r2SCAN meta-GGA gives Si on the O site (Si_O) in silicon-oxygen glass (33.3 at.% Si and 66.7 at.% O) (site-averaged, EF at the VBM, chemical potentials referenced to elemental Si and molecular O2) (remark: the same calculation in HSE06 failed its lab check; a learned potential made the glass) a defect formation energy (q = +2) of 3.35 eV, a defect formation energy (q = +1) of 5.15 eV, a defect formation energy (q = 0) of 7.96 eV, a defect formation energy (q = -1) of 13.01 eV and a defect formation energy (q = -2) of 19.16 eV. r2SCAN meta-GGA gives intermetallic PdPtCu3 (C2/m, monoclinic) an imaginary part of the interband dielectric function at 0.5 eV of 51, an imaginary part of the interband dielectric function at 0.75 eV of 42, an imaginary part of the interband dielectric function at 1 eV of 40, an imaginary part of the interband dielectric function at 1.25 eV of 39, an imaginary part of the interband dielectric function at 1.5 eV of 29 and an imaginary part of the interband dielectric function at 2 eV of 18. r2SCAN+U predicts that CoSrP2O7 (P21/c, monoclinic) (evaluated at temperature T = 600 K) has a median MFP of heat-carrying phonons of 11 nm, a thermal-conductivity-weighted median phonon group velocity of 2.8 km s⁻¹ and a τ_median of heat-conducting phonons of 3.3 ps. r2SCAN with the coupling to phonons predicts that Mo5C2 (molybdenum carbide) (C2/c, monoclinic) has a r2SCAN Sommerfeld coefficient of 19.18 mJ/(mol K²).